triclinic C8H11BF4N6O2 in P-1 by r2SCAN+rVV10 => energy above hull (E_hull) 88 meV atom⁻¹, cohesive energy (E_coh) 4.90 eV/atom, calculated density 1.81 g/cm3
Cd5GeBr12 in C2/m by r2SCAN+rVV10 => energy above hull (E_hull) 5 meV atom⁻¹, cohesive energy (E_coh) 2.55 eV/atom, calculated density 5.10 g/cm3
trigonal NpO6YZn in P-31c by DFT-r2SCAN => energy above hull (E_hull) 68 meV atom⁻¹, cohesive energy (E_coh) 5.73 eV/atom, calculated density 6.75 g/cm3, DFT+SOC formation energy -2.780 eV/atom
orthorhombic CsF6IrRb2 in Pmmn by DFT-r2SCAN => energy above hull (E_hull) 34 meV atom⁻¹, cohesive energy (E_coh) 3.94 eV/atom, calculated density 4.70 g/cm3, DFT+SOC formation energy -2.493 eV/atom
hexagonal ordered Rb2.5Na0.5As in P6_3/mmc by r2SCAN+rVV10 => energy above hull (E_hull) 39 meV atom⁻¹, cohesive energy (E_coh) 1.84 eV/atom, calculated density 3.02 g/cm3
monoclinic As2BaO8Ti in C2/m by DFT-r2SCAN => energy above hull (E_hull) 0.0 meV atom⁻¹, cohesive energy (E_coh) 5.22 eV/atom, calculated density 4.33 g/cm3
orthorhombic Cu3InO6 in Cmmm by DFT-r2SCAN => energy above hull (E_hull) 40 meV atom⁻¹, cohesive energy (E_coh) 4.00 eV/atom, calculated density 6.43 g/cm3
orthorhombic C5H9DyN2O8 in C222_1 by r2SCAN+rVV10 (remark: 4f levels left out) => energy above hull (E_hull) 125 meV atom⁻¹, calculated density 2.53 g/cm3
Cs2RbK3I6 in C2/m by r2SCAN+rVV10 => energy above hull (E_hull) 21 meV atom⁻¹, cohesive energy (E_coh) 2.87 eV/atom, calculated density 3.53 g/cm3, DFT+SOC formation energy -1.698 eV/atom
monoclinic La2MoO6 in C2/c by DFT-r2SCAN => energy above hull (E_hull) 0.0 meV atom⁻¹, cohesive energy (E_coh) 6.57 eV/atom, calculated density 5.87 g/cm3
cubic Cl6Fr2RbTl in Fm-3m by r2SCAN+rVV10 => energy above hull (E_hull) 21 meV atom⁻¹, calculated density 4.45 g/cm3, DFT+SOC formation energy -1.792 eV/atom
triclinic Ca2Ge(PO4)2·2H2O in P-1 by DFT-r2SCAN => energy above hull (E_hull) 75 meV atom⁻¹, cohesive energy (E_coh) 4.91 eV/atom, calculated density 3.12 g/cm3
Rb2GeF6 in P-3m1 by DFT-r2SCAN => energy above hull (E_hull) 0.0 meV atom⁻¹, cohesive energy (E_coh) 4.19 eV/atom, calculated density 4.23 g/cm3
trigonal La3N8NpP2 in P-3m1 by DFT-r2SCAN => energy above hull (E_hull) 26 meV atom⁻¹, cohesive energy (E_coh) 5.76 eV/atom, calculated density 7.05 g/cm3, DFT+SOC formation energy -1.390 eV/atom
cubic ILiO6Ra2 in Fm-3m by DFT-r2SCAN => energy above hull (E_hull) 0.0 meV atom⁻¹, cohesive energy (E_coh) 4.22 eV/atom, calculated density 7.70 g/cm3, DFT+SOC formation energy -1.923 eV/atom
K2B2Se7 in C2/c by r2SCAN+rVV10 => energy above hull (E_hull) 0.0 meV atom⁻¹, cohesive energy (E_coh) 3.64 eV/atom, calculated density 3.82 g/cm3